Computed values

HfFeGaH (#129); GGA-PBEsol; shear modulus of elasticity: 40 GPa; modulus of elasticity in tension: 111 GPa
ordered In0.75Ga0.25As (#115), point defect Ge_In (site 3 of 3), 1 out of 12; LDA; computed HOMO-LUMO energy gap ΔEHL: 0.000 eV
Mg6GeO8 (#225); HSE; computed electronic band gap: 6.21 eV
3C-SiC, point defect F_C; HSE (remark: further charges may be stable); (3+/2+) CTL above the VBM: 1.10 eV; (3+/2+) CTL below the CBM: 1.13 eV; (2+/+) CTL above the VBM: 1.57 eV; (2+/+) CTL below the CBM: 0.66 eV; (+/0) CTL below the CBM: 0.04 eV
CuAu2Zn (I-4m2); MACE-MPA-0 (machine-learned potential); modulus of rigidity (Hill average): 14.52 GPa; Hill-averaged Young's modulus: 41.91 GPa; C11: 133.8 GPa; C12: 132.1 GPa; C13: 106.6 GPa; C33: 156.4 GPa
Na2TeO3 (#14), T = 300 K; r²SCAN; lattice component of thermal conductivity (κl): 1.8 W m⁻¹ K⁻¹; κ_lat without phonon-isotope scattering: 1.8 W m⁻¹ K⁻¹; κL at 100 nm grain size: 1.5 W m⁻¹ K⁻¹; lattice thermal diffusivity: 0.76 mm²/s; CV: 2.40 MJ/(m³ K); anharmonic phonon line width in % of frequency (heat-capacity-weighted average): 4.8
CaAuSb (#186), uniaxially strained by -2.4% along [1-100]; r²SCAN; density of states within about 0.2 eV of the Fermi energy: 0.073 states/eV per atom; E_strained − E_unstrained: 4.621 meV atom⁻¹; uniaxial normal stress (compression negative): -2.455 GPa
Hg4CdTeSe4 (#119); HSE; bandgap calculated with spin–orbit coupling (SOC): 0.00 eV
NbS2 (#166); r²SCAN; density of states within about 0.2 eV of the Fermi energy: 0.613 states/eV per atom; ⟨vF⟩: 4.399 10⁵ m/s
Cs2CePd3F12 (R-3m); r2SCAN+SOC; valence-band ΔSO: 0.28 eV; hole-band spin splitting: 0.00 meV; valence-band spin-splitting strength αv: 0.00 eV Å; spin-splitting energy ΔE (CB): 0.00 meV; CB spin-splitting coefficient α: 0.00 eV Å
Be2ZnCdSe4 (#82); evGW0@r2SCAN; computed electronic band gap: 3.70 eV
Y3Au3Sb4 (#220), point defect H_i; HSE; (+/0) CTL above the VBM: 0.97 eV; (+/0) CTL below the CBM: 0.00 eV
Li2SrGeSe4 (#121); r2SCAN shifted to the HSE06 gap; computed blueshift of the absorption onset from the bandgap: 1.11 eV; photon energy hν at the 10 per micron onset of direct absorption: 3.78 eV; direct absorption coefficient at 589 nm: 0.00 per μm; ideal PCE at 0.5 μm absorber thickness (direct transitions only): 2.6 %
Mg2Ni3Rh (R-3m), (10-11) surface, ending in Ni over Mg and, on the other side, ending in Mg over Ni2Rh; r²SCAN; average surface formation energy: 1.83 J/m^2; isotropic part of the mean tensile surface stress: 1.5 N/m
Ba2ScTaO6 (#123); GGA-PBEsol; bulk modulus K: 159 GPa
FeVAsO6 (#102); r2SCAN+U; vibrational Helmholtz energy A_vib at 50 K: 78 meV atom⁻¹; vibrational Helmholtz energy A_vib at 100 K: 77 meV atom⁻¹; vibrational Helmholtz energy A_vib at 200 K: 72 meV atom⁻¹; vibrational Helmholtz energy A_vib at 298 K: 60 meV atom⁻¹; vibrational Helmholtz energy A_vib at 600 K: -10 meV atom⁻¹; vibrational Helmholtz energy A_vib at 1000 K: -157 meV atom⁻¹
KNdTe2 (#166); r2SCAN+rVV10; specific heat at constant volume at 298 K: 0.223 J/g·K
MnTeO4 (#13); r2SCAN+U; max. atomic-sphere spin moment ms: 4.17 μ_B
Ti2HfNbC4 (#99); HISS; density of states within about 0.2 eV of the Fermi energy: 0.156 states/eV per atom
AlB2PAs2 (Imm2); PET-MAD-S 1.6 (machine-learned potential); lowest zone-center optical phonon frequency (negative if imaginary): 149.3 cm⁻¹; κl,avg (300 K): 101.4 W m⁻¹ K⁻¹; isotropic average of the lattice thermal conductivity tensor at 300 K in the absence of isotopic disorder: 102.3 W m⁻¹ K⁻¹
La4Os6O19 (I23); r²SCAN; PDOS(EF) of lanthanum 5d orbitals per eV per atom of La: 0.005; PDOS(EF) of lanthanum 4f orbitals per eV per atom of La: 0.002; PDOS(EF) of osmium 5d orbitals per eV per atom of Os: 0.097; PDOS(EF) of oxygen 2p orbitals per eV per atom of O: 0.012
ScHgGaAl (#47); MS-PBEl (remark: doubtful: it includes the strain energy of another functional's geometry); ΔEf: -0.46 eV atom⁻¹
β-MnB; r²SCAN; largest local moment: 2.15 μ_B; magnetization: 1.46 T; modulus of the electron spin polarization P(EF): 28 %; energetic preference for ferromagnetism over the lowest-lying alternative ordering: 112 meV per magnetic atom; vs experimental value: saturation moment per atom 0.96 μB
Ag8AuZn2 (#12); r²SCAN; unscreened Drude plasma energy: 8.07 eV; lowest of the three principal unscreened plasma energies: 7.52 eV; LSPR quality factor −ε′/ε″ (λ = 633 nm): 6.7; solar-weighted absorptance of an optically thick sample: 11 %; visible light transmittance of a 10 nm film: 53 %; width of the hyperbolic region: 0.00 eV